- BaGaSb (space group P3m1): r²SCAN+rVV10 and r²SCAN average electronic permittivity ε$_{el}$ 20.23
- Ti$_{2}$Zr$_{3}$Pb$_{5}$O$_{15}$ (space group R3m, rhombohedral): r2SCAN average electronic permittivity ε$_{el}$ 5.93